DFT results

HSE06 predicts that an O interstitial (O(i)) in Sc2In4O9 [P-3c1] has a (+/2+) level relative to the valence band maximum of 0.48 eV, a (+/2+) level's depth below the conduction band minimum of 3.52 eV, a (0/+) level relative to the valence band maximum of 0.65 eV, a (0/+) level's depth below the conduction band minimum of 3.36 eV, a (2-/0) level relative to the valence band maximum of 2.70 eV and a (2-/0) level's depth below the conduction band minimum of 1.31 eV.
HSE06 gives the Ge–H complex (Ge(La)–H(i)) in hexagonal La2O3 [P-3m1] (remark: the host may rearrange around Ge_La–H_i(0)) a (0/2+) level relative to the valence band maximum of 3.21 eV and a (0/2+) level's depth below the conduction band minimum of 2.10 eV.
r²SCAN+rVV10 with HSE06 band edges predicts that Cl replacing S (Cl(S)) in Ba3ThSe5S2 [Imm2] has a (0/+) level relative to the valence band maximum of 0.80 eV, a (0/+) level's depth below the conduction band minimum of 1.69 eV, a (-/0) level relative to the valence band maximum of 0.86 eV and a (-/0) level's depth below the conduction band minimum of 1.62 eV.
r²SCAN with HSE06 band edges gives the Ga vacancy (V(Ga)) in Ba2InGaO5 [Imma] a (0/+) level relative to the valence band maximum of 0.41 eV, a (0/+) level's depth below the conduction band minimum of 2.50 eV, a (3-/2-) level relative to the valence band maximum of 1.54 eV and a (3-/2-) level's depth below the conduction band minimum of 1.36 eV.
DD-RSH-CAM predicts that the O vacancy (V(O)) in BiGaTeO6 [P312] (remark: further charges may be stable) has a (0/2+) level relative to the valence band maximum of 1.94 eV and a (0/2+) level's depth below the conduction band minimum of 2.49 eV.
r²SCAN+rVV10 with HSE06 band edges predicts that F replacing S (F(S)) in orthorhombic GeS2 (at (0.09, 0.27, 0.41) on the 16b Wyckoff position) has a (0/+) level relative to the valence band maximum of 1.79 eV, a (0/+) level's depth below the conduction band minimum of 1.74 eV, a (-/0) level relative to the valence band maximum of 2.21 eV and a (-/0) level's depth below the conduction band minimum of 1.32 eV.
DD-RSH-CAM gives interstitial H (H(i)) in SrY2O4 [Cmcm] a (-/+) level relative to the valence band maximum of 5.09 eV and a (-/+) level's depth below the conduction band minimum of 1.08 eV.
HSE06 predicts that N on O's site in BaSi4O9 [P321] (site 6g at 0.11 0.79 0.33) has a (+/2+) level relative to the valence band maximum of 1.15 eV, a (+/2+) level's depth below the conduction band minimum of 5.30 eV, a (0/+) level relative to the valence band maximum of 1.25 eV, a (0/+) level's depth below the conduction band minimum of 5.20 eV, a (-/0) level relative to the valence band maximum of 2.44 eV and a (-/0) level's depth below the conduction band minimum of 4.01 eV.
HSE06 predicts that vanadium replacing As in stibioclaudetite (SbAsO3) has a (+/2+) level relative to the valence band maximum of 0.85 eV, a (+/2+) level's depth below the conduction band minimum of 3.65 eV, a (0/+) level relative to the valence band maximum of 1.70 eV, a (0/+) level's depth below the conduction band minimum of 2.80 eV, a (-/0) level relative to the valence band maximum of 3.32 eV and a (-/0) level's depth below the conduction band minimum of 1.18 eV.
r²SCAN with HSE06 band edges predicts that Mn replacing Mg (Mn(Mg)) in tetragonal Sr2MgMoO6 has a (+/2+) level relative to the valence band maximum of 2.92 eV, a (+/2+) level's depth below the conduction band minimum of 0.62 eV, a (0/+) level relative to the valence band maximum of 3.00 eV and a (0/+) level's depth below the conduction band minimum of 0.55 eV.
HSE06 predicts that F on O's site in MgCoBO4 [Pnma] (site 8d at 0.15 0.54 0.28) has a (0/+) level relative to the valence band maximum of 2.60 eV and a (0/+) level's depth below the conduction band minimum of 1.80 eV.
r²SCAN with HSE06 band edges gives Cr on In's site in InAlP2 [P-4m2] a (0/+) level relative to the valence band maximum of 0.51 eV, a (0/+) level's depth below the conduction band minimum of 1.76 eV, a (-/0) level relative to the valence band maximum of 1.27 eV, a (-/0) level's depth below the conduction band minimum of 1.00 eV, a (2-/-) level relative to the valence band maximum of 2.11 eV and a (2-/-) level's depth below the conduction band minimum of 0.16 eV.
r2SCAN gives interstitial Li (Li(i)) in α-quartz SiO2 (remark: the host may rearrange around Li_i(-1)) a (-/+) level relative to the valence band maximum of 5.89 eV.
HSE06 gives Te on Sb's site in Ca5Al2Sb6 [Pbam] (site 4h at 0.16 0.09 0.5) (remark: further charges may be stable) a (0/+) level relative to the valence band maximum of 0.57 eV and a (0/+) level's depth below the conduction band minimum of 0.06 eV.
HSE06 predicts that S on P's site in Ba3Sn2P4 [P21/c] (site 4e at 0.07 0.68 0.2) (remark: further charges may be stable) has a (-/+) level relative to the valence band maximum of 1.27 eV and a (-/+) level's depth below the conduction band minimum of 0.07 eV.
HSE06 predicts that N replacing O (N(O)) in ordered Hf0.75Ti0.25O2 [P-1] (Wyck. 2i, x/a = 0.04, y/b = 0.03, z/c = 0.62) (remark: further charges may be stable) has a (+/3+) level relative to the valence band maximum of 1.51 eV, a (+/3+) level's depth below the conduction band minimum of 3.16 eV, a (-/+) level relative to the valence band maximum of 1.76 eV and a (-/+) level's depth below the conduction band minimum of 2.91 eV.